Calculated properties

Calculations on Be$_2$Ge (Fm$\bar{3}$m) with rSCAN yield a volume of the unit cell of 154.7 Å³, a number of formula units Z of 4 and a volume per atom of 12.89 Å³. Calculations on La$_2$Pt$_3$GaSi$_4$ (P$\bar{4}$m2) with DFT (r2SCAN) yield a unit cell volume (Z = 1) of 184.0 Å³. Calculations on MnSe (P6$_3$mc) with DFT (r2SCAN) yield a unit-cell volume of 100.1 Å³, a number of formula units Z of 2 and a volume per atom of 25.02 Å³. Calculations on Ga$_3$Sb$_2$As (P3m1) with MACE-MPA-0 (machine-learned potential) yield a unit cell volume of 166.9 Å³ and a number of formula units Z of 1. With AM05, we obtain for MgCu2-type TmPt$_2$ a cell volume of 427.0 Å³ and a number of atoms in the cell of 24. With DFT (r2SCAN), we obtain for MgRu$_6$Si$_5$ (Immm) a volume of the conventional unit cell of 301.2 Å³ and a number of atoms in the cell of 24. With SevenNet-0 (machine-learned potential), we obtain for ZrTiSe$_4$ (P2$_1$) a volume of the conventional unit cell (12 atoms) of 270.2 Å³ and a volume per atom of 22.52 Å³. Calculations on La3Zn2Ga (P4/mmm) with DFT (r2SCAN) yield a volume of the unit cell (6 atoms) of 159.7 Å³. Calculations on Ag2Cu2Al (R3m) with DFT-PBE yield a unit cell volume (hexagonal axes) of 227.9 Å³, a number of formula units Z of 3 and a volume per atom of 15.20 Å³. Calculations on ZnMoN2 (P63/mmc) with DFT (r2SCAN) yield a conventional cell volume (8 atoms) of 78.15 Å³ and a volume per atom of 9.768 Å³. With hybrid DFT (HSE06), we obtain for KNa$_2$Au$_3$SbP (R3m) a unit-cell volume (hexagonal axes) of 612.6 Å³ and a number of formula units Z of 3. With SevenNet-l3i5 (machine-learned potential), we obtain for Ti6IrCu (Pm-3) a cell volume of 125.1 Å³, a number of atoms in the cell of 8 and a volume per atom of 15.64 Å³. Calculations on Ge5C3 (P-43m) with GFN1-xTB (tight binding) yield a volume of the unit cell of 122.5 Å³ and a number of formula units Z of 1. With hybrid DFT (HSE06), we obtain for V$_2$MoO$_5$ (C2/c) a conventional cell volume (32 atoms) of 345.9 Å³. With r2SCAN+D3, we obtain for BaPtCl$_6$ (R$\bar{3}$m) a unit cell volume (hexagonal axes) of 611.8 Å³ and a number of formula units Z of 3. Calculations on NbMoCo (Ima2) with DFT (r2SCAN) yield a unit-cell volume (Z = 4) of 175.3 Å³. With r2SCAN+D3(BJ), we obtain for MgY$_2$O$_4$ (Fd$\bar{3}$m) a cell volume of 794.6 Å³ and a number of formula units Z of 8. With SevenNet-l3i5 (machine-learned potential), we obtain for PtCo$_2$NiSi$_8$ (R3m) a unit-cell volume (hexagonal axes) of 491.3 Å³ and a number of atoms in the cell of 36. With DFT-PBEsol, we obtain for Y$_4$InGaN$_2$ (P$\bar{6}$m2) a unit cell volume of 159.5 Å³ and a number of formula units Z of 1. Calculations on AlGe3MoN5 (P63mc) with DFT (r2SCAN) yield a volume of the unit cell of 246.6 Å³ and a number of atoms in the cell of 20. Calculations on ScAlPAs (Cc) with PET-OMat-S (machine-learned potential) yield a unit cell volume of 396.1 Å³, a number of atoms in the cell of 16 and a volume per atom of 24.76 Å³. With vdW-DF-cx, we obtain for cubic perovskite CaZrO$_3$ a volume of the conventional unit cell (Z = 1) of 69.25 Å³. Calculations on CoCu3Al4 (P4/mmm) with DFT (r2SCAN) yield a volume of the conventional unit cell (8 atoms) of 100.1 Å³. Calculations on LiAg3I4 (I-42m) with PBEsol+D3 yield a cell volume V (16 atoms) of 522.3 Å³ and a volume per atom of 32.65 Å³.